CdHfF6 (No. 148) by r²SCAN (remark: doubtful) → hole mass (harmonic mean over directions) 1.002 m_e
Na3LuCl6 (R-3) by PBEsol → hole mass (harmonic mean over directions) 1.109 m_e, shear modulus (Hill average) 9.94 GPa, Young's modulus (Hill average) 26.02 GPa, elastic constant C11 32.50 GPa, elastic constant C12 15.32 GPa